DFT results

Pt6ZnGa (space group P4/mmm) was studied in r2SCAN, where its states at the Fermi level equals 0.75 per eV per atom.

Within r2SCAN, La3Pd5Ge (space group Imma) is found to have a states at the Fermi level of 0.45 per eV per atom.

Within r²SCAN+rVV10, zirconium ditelluride (space group P63mc) is found to have a states at the Fermi level of 0.21 per eV per atom.

Within r2SCAN, LaPd7P2 (space group I4/mmm) is found to have a states at the Fermi level of 0.45 per eV per atom.

Within r2SCAN, ScPd8Sb2 (space group Immm) is found to have a states at the Fermi level of 0.33 per eV per atom.

Within r2SCAN, Sc2Ru3Ga5 (space group C2/c) is found to have a states at the Fermi level of 0.45 per eV per atom.

Within r2SCAN, Sc5NiTe2 (space group Pbam) is found to have a states at the Fermi level of 0.83 per eV per atom.

Within r2SCAN, CoAg2Zn5 (space group I4/mmm) is found to have a states at the Fermi level of 0.21 per eV per atom.